Calculated properties

At the r2SCAN+U level, Ruddlesden-Popper Fe2Sr3O7 shows an energy above the convex hull of 0.0 meV atom⁻¹, a DOS at the Fermi level of 0.09 per eV per atom, a band value of the electronic specific heat coefficient of 2.6 mJ/(mol K²) and a ρ_calc of 5.41 g/cc.

At the r2SCAN+rVV10 level, As2TeSe2 (space group #12) shows a heat capacity at 50 K and constant volume of 53.5 J/(mol K), a heat capacity at 100 K and constant volume of 93.5 J/(mol K), a heat capacity at 200 K and constant volume of 115.0 J/(mol K), a heat capacity at 298 K and constant volume of 120.0 J/(mol K), a heat capacity at 600 K and constant volume of 123.5 J/(mol K) and a heat capacity at 1000 K and constant volume of 124.5 J/(mol K).

According to PET-OMAD-S (machine-learned potential), Sc2PSe (space group #123) has a lowest q = 0 optical phonon frequency ν_opt (minus sign if imaginary) of 112.7 1/cm, a direction-averaged CLTE at 300 K of 11.69 ppm/°C, a CTE perpendicular to c at 300 K of 11.80 ppm/°C, an αc at 300 K of 11.47 ppm/°C, a Grüneisen parameter at 300 K of 1.528 and a constant-pressure heat capacity at 300 K of 92.52 J/(mol K).

At the r2SCAN level, Rb2RhF6 (space group P-3m1) shows a heat capacity at 50 K and constant volume of 68.4 J/(mol K), a heat capacity at 100 K and constant volume of 120.6 J/(mol K), a heat capacity at 200 K and constant volume of 173.7 J/(mol K), a heat capacity at 298 K and constant volume of 196.2 J/(mol K), a heat capacity at 600 K and constant volume of 216.0 J/(mol K) and a heat capacity at 1000 K and constant volume of 221.4 J/(mol K).